{"compound": "Na2OsCdH6", "space_group": "P-3m1", "method": "HSE", "calculated band gap [eV]": 3.2}
{"compound": "CsW2O6", "space_group": "R3m, rhombohedral", "method": "r²SCAN", "formation energy [eV per atom]": -2.3}
{"compound": "Hf3Se4", "space_group": "C2/m, monoclinic", "method": "r²SCAN+SOC", "density of states within about 0.2 eV of the Fermi level [states/eV per atom]": 0.457}
{"compound": "Rb4Au6S5", "space_group": "P-62c, hexagonal", "method": "r²SCAN+rVV10", "hole mass (in the ab plane) [m_e]": 3.8, "hole mass (along c) [m_e]": 3.9}